NaAs [P212121]; DFT-PBEsol; unit cell volume: 381.9 Å³; number of formula units Z: 8
platinum [P63/mmc]; DFT-PBE; unit cell volume: 62.67 Å³; number of atoms in the cell: 4; volume per atom: 15.67 Å³
Ni8Rh2Zn [C2/m]; DFT-r2SCAN; unit cell volume: 251.2 Å³; number of formula units Z: 2
Cd3Zn3S5Te [P3m1]; Stillinger-Weber (force field); unit cell volume: 283.9 Å³; number of formula units Z: 1
montroydite (mercuric oxide); HSE06+D3; unit cell volume (8 atoms): 137.8 Å³
Pb4C3Ge [Amm2]; DFT-r2SCAN; unit cell volume: 351.0 Å³; number of atoms in the cell: 16
Li4Al3NbO8 [P63/mmc]; DFT-r2SCAN; unit cell volume (32 atoms): 268.8 Å³
Pb5STe4 [I4/mmm]; DFT-r2SCAN; unit cell volume: 663.7 Å³; number of formula units Z: 2
zinc telluride [R3m]; CHGNet 0.3.0 (machine-learned potential); unit cell volume (hexagonal axes, 18 atoms): 533.8 Å³
Au2TiMoO6 [P4/mmm]; CHGNet 0.3.0 (machine-learned potential); unit cell volume (Z = 1): 123.5 Å³
La2OIBr [C2/m]; r2SCAN+D3(BJ); unit cell volume: 646.0 Å³; number of atoms in the cell: 20
Ga3As2Sb [I-4m2]; r2SCAN+D3(BJ); unit cell volume (12 atoms): 292.9 Å³